Simulation summary

## SnPS3 [R-3]
evGW0@PBEsol results
calculated minimum direct band gap: 2.540 eV

## monoclinic Li<sub>2</sub>HgGeS<sub>2</sub>Se<sub>2</sub> [C2]
GGA-PBEsol results
calculated minimum direct band gap: 1.297 eV

## tetragonal ordered Sc<sub>0.5</sub>Al<sub>0.5</sub>N [P4/nmm], at a pressure of 3 GPa
HSE results
calculated minimum direct band gap: 1.260 eV

## rhombohedral LaYScAlO<sub>6</sub> [R3], (0001)-plane biaxial strain: +1.6%, cell clamped out of plane
GGA-PBEsol results
calculated minimum direct band gap: 4.250 eV